Computed values

Task: estimate the r²SCAN+rVV10 result for RbNaLi6Si8O20 in P1.
Answer: magnetic moment 0.00 μB/formula unit

Q: What does revPBE give for CeMoO4Cl in Pc?
A: The total magnetic moment is 1.00 μB/formula unit.

Task: estimate the DFT (r2SCAN) result for Ta5W17GeBi in I4mm.
Answer: magnetic moment 0.00 μB/formula unit

Task: estimate the r²SCANh result for NdWN3 in Pna2_1 (remark: 4f moments left out).
Answer: magnetic moment per formula unit 0.00 μB

Q: What does r²SCAN+rVV10 give for HgI4 in C222?
A: The net magnetic moment is 0.00 μB/formula unit.

Task: estimate the r²SCAN+U+rVV10 result for Co3CrI8 in Cc.
Answer: total spin moment per formula unit 0.00 μB

Q: What does hybrid DFT (HSE06) give for Sr3Fe2O4Br2 in I4/mmm (remark: another spin order may be lower)?
A: The total magnetic moment is 8.00 μB per formula unit.

Task: estimate the DFT (r2SCAN) result for TaGeSb in P4/nmm.
Answer: magnetic moment per formula unit 0.00 μB

Task: estimate the r²SCAN+rVV10 result for NaBa2PI2 in P-3m1.
Answer: net moment per formula unit 0.00 μB

Q: What does DFT (r2SCAN) give for Li2Ag2Sn in R3m?
A: The total magnetic moment is 0.00 μB/formula unit.

Q: What does DFT (r2SCAN) give for Dy2OS2 in Pnma (remark: 4f moments left out)?
A: The total spin moment per formula unit is 0.00 μB.

Q: What does DFT (LDA) give for Sb7Te in P3m1?
A: The total magnetic moment is 0.00 μB/formula unit.

Task: estimate the DFT (r2SCAN) result for LuMg2Rh4Bi in R-3m.
Answer: total spin moment per formula unit 0.00 μB

Q: What does r²SCAN+rVV10 give for Sr2SnC3 in Pmm2?
A: The total magnetic moment per formula unit is 0.00 μB.

Q: What does DFT (r2SCAN) give for Li2BeCl4 in I-4?
A: The magnetic moment is 0.00 μB/formula unit.

Task: estimate the PBE+U result for Y2FeO4 in Pbca.
Answer: M_tot per f.u. 0.00 μ_B

Q: What does DFT (r2SCAN) give for Ca4Ni3F14 in P-62m (remark: another spin order may be lower)?
A: The total spin moment is 2.02 μB per formula unit.

Q: What does r²SCAN+rVV10 give for NbVSe2 in P6_3/mmc?
A: The magnetic moment is 0.00 μB per formula unit.

Q: What does r²SCAN+rVV10 give for PbLaBiO6 in P312?
A: The total spin moment is 0.00 μB/formula unit.

Q: What does DFT (r2SCAN) give for ZrFe2Co2Si2 in Pnnm?
A: The total spin moment is 7.75 μB/formula unit.

Task: estimate the r²SCAN+rVV10 result for CsCeCdS3 in Cmcm.
Answer: net moment per formula unit 0.00 μB

Task: estimate the DFT (r2SCAN) result for RbHf7N8 in P-6m2.
Answer: total spin moment per formula unit 0.00 μB

Task: estimate the DFT-PBEsol result for L12-ordered Fe3Pd.
Answer: total spin moment 8.35 μB/formula unit

Task: estimate the hybrid DFT (HSE06) result for NaBiTc2O6 in R32.
Answer: magnetic moment per formula unit 0.00 μB